{"compound": "BiIn2La2Sb3", "space_group": "Pm", "system": "spin-orbit: if heavy", "method": "Ziman's formula (on r2SCAN's electron-phonon coupling, with PBEsol's spin-orbit correction)", "temperature coefficient of the phonon-limited resistivity at 300 K (r2SCAN, with any spin-orbit correction) [% per K]": 0.343}
{"compound": "Pb4Ge2SeTe5", "space_group": "P3m1", "method": "TASK", "hole effective mass (harmonic mean over directions) [m₀]": 0.138}
{"compound": "AgAlMg14", "space_group": "P4/mmm", "method": "r²SCAN", "EFG tensor eigenvalue Vzz for Ag [×10²¹ V/m²]": 1.97, "Ag-site field-gradient asymmetry parameter": 0.00, "EFG tensor eigenvalue Vzz for Al [×10²¹ V/m²]": 0.50, "Al-site field-gradient asymmetry parameter": 0.00, "magnitude of CQ(Al) [MHz]": 1.77, "highest nuclear quadrupole resonance frequency of aluminum [MHz]": 0.530}
{"compound": "Mg5Rh6In", "space_group": "Immm", "method": "r²SCAN", "formation energy [eV atom⁻¹]": -0.5}
{"compound": "ZrGe2 (zirconium digermanide)", "space_group": "P6_222", "method": "MS-B86bl", "DOS within ~0.4 eV of EF [states/eV per atom]": 0.425}
{"compound": "BaFS", "space_group": "C2/m", "system": "S vacancy defect (VS)", "method": "HSE06", "(0/+1) CTL above the VBM [eV]": 0.24, "(0/+1) CTL below the CBM [eV]": 3.41}
{"compound": "hexagonal carbon(0001)/hexagonal lithium peroxide (0001)", "method": "r2SCAN+rVV10", "shortest nearest-neighbor distance across the interface [Å]": 2.50, "interface dipole Δ [eV]": 0.825}
{"compound": "Si2TeS", "space_group": "Cc", "method": "r2SCAN+rVV10", "rigidity modulus [GPa]": 16, "elastic modulus [GPa]": 40}
{"compound": "Al2Rh3W", "space_group": "P4/mmm", "system": "(110)-oriented surface, 12.1 Å slab", "method": "HSE06", "computed energy band gap [eV]": 0.0}
{"compound": "ordered BiSbS1.5Te1.5", "system": "Cd substitutional on Bi (CdBi) in a sheet, 1 in every 4 substituted", "method": "r²SCAN", "remark": "doubtful", "substitution energy E_sub [eV]": -0.1}
{"compound": "Ba2MnO4", "space_group": "Pna2_1", "method": "r2SCAN+U", "net spin moment [μ_B/atom]": 0.0}
{"compound": "As3SbTe6", "space_group": "R3m", "method": "r2SCAN+rVV10", "mean atomic volume [Å³/atom]": 29}
{"compound": "CaMn2MoO12Ra4", "space_group": "R3m", "method": "HSE06", "computed energy band gap [eV]": 3.3}
{"compound": "AsGaN4Zn2", "space_group": "Pmn2_1", "system": "(110)-oriented surface", "method": "r²SCAN", "surface energy [J/m^2]": 1.4}
{"compound": "Ag3SbSe4", "space_group": "I-42m", "method": "HSE06", "computed Eg (direct) [eV]": 0.51}
{"compound": "IrLi2Na2O4", "space_group": "C2/m", "method": "TASK", "largest local magnetic moment (spin contribution) [μ_B]": 0.641}
{"compound": "Td-WTe2(001)/orthorhombic iron diphosphide (010)", "method": "r2SCAN+rVV10", "remark": "this method failed a lab check: work of separation", "ideal work of separation (W_sep) [J/m^2]": 0.341}
{"compound": "Ag2CuGaZn", "space_group": "Imm2", "method": "r²SCAN", "formation energy [eV atom⁻¹]": 0.0}
{"compound": "Au4CaGe", "space_group": "Pmma", "method": "r²SCAN", "mean Bader charge on calcium atoms [e]": 1.46, "mean Bader charge on gold atoms [e]": -0.46, "mean Bader charge on germanium atoms [e]": 0.38}
{"compound": "SrMoO3", "space_group": "Imma", "system": "+0.75% uniaxial strain along [001]", "method": "r²SCAN", "E(ε) − E(0) [meV atom⁻¹]": 0.402, "applied uniaxial stress (σ > 0 for tension) [GPa]": 1.495}
{"compound": "CMoNNb", "space_group": "R3m", "method": "PET-OMAD-S (machine-learned potential)", "remark": "without LO-TO splitting", "highest Γ-point phonon frequency [cm⁻¹]": 696}
{"compound": "NaSnN", "space_group": "P63mc", "method": "r2SCAN + spin-orbit coupling", "r2SCAN+SOC band gap [eV]": 1.53}
{"compound": "Br3CLiN2Sr2", "space_group": "Fd-3m", "system": "Tm substitutional on Sr (TmSr), under the most favorable growth conditions for the defect", "method": "r2SCAN with HSE06 band edges", "remark": "further charges may be stable", "defect formation energy at the valence band maximum (q = +1) [eV]": -1.72}
{"compound": "Ba2Bi2Mg", "space_group": "Ibam", "system": "n-type carriers", "method": "HSE06 + spin-orbit coupling", "maximum PF/τ at 300 K with a Seebeck coefficient of at least 100 μV/K in magnitude [×10¹⁰ W/(m K² s)]": 6.0}